Compound, Symmetry, Functional, Result
tetragonal VFe₂Pt₉, "P4/mmm, no. 123", r²SCAN, slope of ln(magnetic moment) vs. ln(volume) 0.41; bulk modulus under hydrostatic loading 252 GPa
monoclinic Co₃Ir₂Pt₂, "C2/m, no. 12", r²SCAN, slope of ln(magnetic moment) vs. ln(volume) 0.65; bulk modulus under hydrostatic loading 248 GPa
tetragonal CrIr₂Zn, "P4/mmm, no. 123", r²SCAN, slope of ln(magnetic moment) vs. ln(volume) 1.54; bulk modulus under hydrostatic loading 232 GPa
orthorhombic LaCrZr₂N₄, "Cmcm, no. 63", r²SCAN, slope of ln(magnetic moment) vs. ln(volume) 1.82; bulk modulus under hydrostatic loading 195 GPa
monoclinic Co₄AsP₃, "Pm, no. 6", r²SCAN, slope of ln(magnetic moment) vs. ln(volume) 1.74; bulk modulus under hydrostatic loading 187 GPa
rhombohedral Sr₂CaNi₉, "R-3m, no. 166", r²SCAN, slope of ln(magnetic moment) vs. ln(volume) 1.32; bulk modulus under hydrostatic loading 102 GPa
tetragonal Y₂Ni₄InGa₃, "P-4m2, no. 115", r²SCAN, slope of ln(magnetic moment) vs. ln(volume) 1.90
orthorhombic Fe₆GaAl₅, "Cmmm, no. 65", r²SCAN, slope of ln(magnetic moment) vs. ln(volume) 0.84; bulk modulus under hydrostatic loading 140 GPa
rhombohedral SiB₆, "R-3m, no. 166", r²SCAN, slope of ln(magnetic moment) vs. ln(volume) -0.21; bulk modulus under hydrostatic loading 180 GPa
cubic Mn₆AlGe, "Pm-3, no. 200", r²SCAN, slope of ln(magnetic moment) vs. ln(volume) 0.92; bulk modulus under hydrostatic loading 73.5 GPa
hexagonal Ti₂PtAgAl₂, "P-6m2, no. 187", r²SCAN, slope of ln(magnetic moment) vs. ln(volume) 0.68; bulk modulus under hydrostatic loading 141 GPa
RhTiRuSe4, Cm, r²SCAN, slope of ln(magnetic moment) vs. ln(volume) 9.26; bulk modulus under hydrostatic loading 100 GPa
hexagonal Ti₄Zn₃, "P6/mmm, no. 191", r²SCAN, slope of ln(magnetic moment) vs. ln(volume) 2.13; bulk modulus under hydrostatic loading 120 GPa
monoclinic CaY₂Co, "C2/m, no. 12", r²SCAN, slope of ln(magnetic moment) vs. ln(volume) 1.68; bulk modulus under hydrostatic loading 33.5 GPa
orthorhombic CaIrCu, "Imma, no. 74", r²SCAN, slope of ln(magnetic moment) vs. ln(volume) 3.42; bulk modulus under hydrostatic loading 119 GPa
orthorhombic Sc₆AlSi₂, "Immm, no. 71", r²SCAN, slope of ln(magnetic moment) vs. ln(volume) 1.05
Ti5Zn2, C2/m, r²SCAN, slope of ln(magnetic moment) vs. ln(volume) 5.17
hexagonal Ti₂PdCuGa₂, "P-6m2, no. 187", r²SCAN, slope of ln(magnetic moment) vs. ln(volume) 0.58; bulk modulus under hydrostatic loading 140 GPa
V2MoRu3, P4/mmm, r²SCAN, slope of ln(magnetic moment) vs. ln(volume) 10.3; bulk modulus under hydrostatic loading 269 GPa
tetragonal TiVPt₂, "P4/mmm, no. 123", r²SCAN, slope of ln(magnetic moment) vs. ln(volume) 1.55; bulk modulus under hydrostatic loading 214 GPa
tetragonal Sc₅RuIn₄, "P4/mmm, no. 123", r²SCAN, slope of ln(magnetic moment) vs. ln(volume) 1.29; bulk modulus under hydrostatic loading 77.5 GPa
trigonal Ni₄B₂S₆O₂₅, "P-3, no. 147", r2SCAN+U, slope of ln(magnetic moment) vs. ln(volume) -0.02; bulk modulus under hydrostatic loading 68.5 GPa
monoclinic Sr₇Ru₄O₁₉, "C2/m, no. 12", r²SCAN, slope of ln(magnetic moment) vs. ln(volume) 0.30; bulk modulus under hydrostatic loading 108 GPa
orthorhombic Sc₂MgN, "Cmcm, no. 63", r²SCAN, slope of ln(magnetic moment) vs. ln(volume) 4.53; bulk modulus under hydrostatic loading 77.1 GPa
Sc2CrZrS6, R3, r²SCAN, slope of ln(magnetic moment) vs. ln(volume) 0.15; bulk modulus under hydrostatic loading 85.6 GPa
tetragonal Pd₉PtCu₂, "P4/mmm, no. 123", r²SCAN, slope of ln(magnetic moment) vs. ln(volume) 7.05; bulk modulus under hydrostatic loading 186 GPa
tetragonal MnPt₉Al₂, "P4/mmm, no. 123", r²SCAN, slope of ln(magnetic moment) vs. ln(volume) 0.54; bulk modulus under hydrostatic loading 239 GPa
monoclinic Sr₃Ir₄Zn₂, "C2/m, no. 12", r²SCAN, slope of ln(magnetic moment) vs. ln(volume) 3.92; bulk modulus under hydrostatic loading 85.6 GPa
monoclinic La₆C₃F₂, "C2/m, no. 12", r²SCAN, slope of ln(magnetic moment) vs. ln(volume) 0.47; bulk modulus under hydrostatic loading 64.1 GPa
orthorhombic Sc₃Se, "Pnma, no. 62", r²SCAN, slope of ln(magnetic moment) vs. ln(volume) 1.16; bulk modulus under hydrostatic loading 66.1 GPa
Ce2Fe2O3S2, I4/mmm, r²SCAN, slope of ln(magnetic moment) vs. ln(volume) 0.34; bulk modulus under hydrostatic loading 86.2 GPa
tetragonal CaMnFeP₂, "I-4m2, no. 119", r²SCAN, slope of ln(magnetic moment) vs. ln(volume) 0.92; bulk modulus under hydrostatic loading 41.2 GPa